DFT results

| Crystal | Space group | Method | Result |
|---|---|---|---|
| tetragonal Ti2TaBa3O9 | No. 123 | SevenNet-0 (machine-learned potential) | cell volume 204.0 Å³; number of formula units Z 1 |
| rhombohedral Pb5SSe2Te2 | No. 160 | r2SCAN | conventional cell volume (hexagonal axes) 927.7 Å³; number of formula units Z 3 |
| CdHg2Se3 | C222 | MACE-MPA-0 (machine-learned potential) | cell volume 740.3 Å³; number of atoms in the cell 24 |
| tetragonal ZnBeAuCu2 | No. 107 | r2SCAN | unit cell volume (Z = 2) 123.9 Å³; volume per atom 12.39 Å³ |
| B2 RhAl | Pm-3m | OFR2 | volume of the conventional unit cell (2 atoms) 26.26 Å³ |
| rhombohedral Co4As9Te3 | No. 146 | PBE | unit-cell volume (hexagonal axes, Z = 3) 940.8 Å³ |
| PdCoOS | R3m | PBEsol | volume of the conventional unit cell (hexagonal axes) 151.5 Å³; number of atoms in the cell 12; volume per atom 12.62 Å³ |
| monoclinic ZnCuBS3 | No. 9 | HSEsol | cell volume 372.5 Å³; number of atoms in the cell 24 |
| cubic RbCs2SbO3 | No. 198 | r2SCAN | volume of the unit cell (Z = 4) 739.5 Å³; volume per atom 26.41 Å³ |
| orthorhombic Pd2Nb | No. 71 | LDA | unit cell volume 89.59 Å³; number of formula units Z 2; volume per atom 14.93 Å³ |
| orthorhombic Pb8AuAg | No. 21 | EAM (force field) | unit-cell volume 593.9 Å³; number of atoms in the cell 20 |
| Na7CuF9 | P1 | r2SCAN | conventional cell volume (17 atoms) 218.4 Å³; volume per atom 12.85 Å³ |